Computed values

[r2SCAN+rVV10] NaCl-type GdTe: shear modulus = 25.2 GPa, Young's modulus = 67.0 GPa, Poisson ratio = 0.33, density = 7.97 g/cm³, hydrostatic bulk modulus = 65.3 GPa, universal anisotropy index = 8.6
[HSE06] tetragonal beryllium cobalt silicide (BeCo2Si) (P4/mmm): volume = 9.2 Å³/atom
[r2SCAN] half-Heusler ZrNiSb: colour CIELAB (L*) = 70, colour CIELAB (a*) = -4, colour CIELAB (b*) = -6, colour CIELAB (C*) = 7
[r2SCAN+rVV10] Mo2SnS6 (P-3m1) (remark: without LO-TO splitting): top optical phonon = 405 cm-1
[r2SCAN] Ti3Cu4Si6 (I4/mmm): mean interband ε2 from 800 to 2500 nm = 40
[r2SCAN] Y3ScMg6 (P21/m): bulk modulus = 44 GPa
[r2SCAN] trigonal strontium silver rhodium fluoride (SrAgRhF6) (P312): shear modulus = 15.4 GPa, Young's modulus = 42.5 GPa, Poisson ratio = 0.38, density = 4.78 g/cm³, hydrostatic bulk modulus = 55.5 GPa, universal anisotropy index = 1.6
[HSE06] monoclinic HfO2, substitutional C on the O site complexed with substitutional La on the Hf site (C_{O}–La_{Hf}) (remark: the host may rearrange around C_O–La_Hf(+5); C_O–La_Hf(+5) may not be converged; the host may rearrange around C_O(+6); C_O(+6) may not be converged): binding energy (positive if they attract) (C_O(+6) + La_Hf(-1) → C_O–La_Hf(+5)) = 2.05 eV
[a dielectric-dependent hybrid+SOC] β-Ga1.75In0.25O3/β-In0.5Al1.5O3 interface grown on β-In0.5Al1.5O3(−201): electron barrier from the first layer into the second = 1.038 eV, computed first layer's gap = 4.863 eV, computed second layer's gap = 6.111 eV
[r2SCAN] TiNiRuZn (Pmmm): absorption of a small sphere in water (400 to 700 nm) = 9.4 μm²/μm³, absorption of a small sphere in water (700 to 1350 nm) = 3.0 μm²/μm³
[HSE06 with r2SCAN's spin-orbit shift] Bi2Se3/phosphorene van der Waals heterostructure (remark: unreliable, as it has next to no gap): computed lower sheet's gap = 1.55 eV
[phonons alone in PBEsol, at 300 K] tetragonal PrMo2Si2C (P4/mmm): mean free path of electrons at 300 K = 4.2 nm
[r2SCAN+rVV10] B4 MgSe, T = 300 K: lattice thermal conductivity = 23 W/(m K), isotopically pure lattice thermal conductivity = 26 W/(m K), lattice thermal conductivity in 100 nm grains = 11 W/(m K), lattice thermal diffusivity = 16 mm²/s, isochoric heat capacity = 1.46 MJ/(m³ K), heat capacity weighted anharmonic linewidth percent of frequency = 0.71
[GFN1-xTB (tight binding)] trigonal tungsten platinum sulfide (WPtS4) (P-3m1) (remark: doubtful: it relaxed to a cell whose proportions differ from the given one's by over 8%): volume = 16.6 Å³/atom
[r2SCAN+U] orthorhombic LiMn(HPO4)2 (P21212): volume = 10.1 Å³/atom
[r2SCAN+rVV10] orthorhombic Rb5TaS4F2 (Amm2): cohesive energy with spin-orbit coupling = 4.07 eV/atom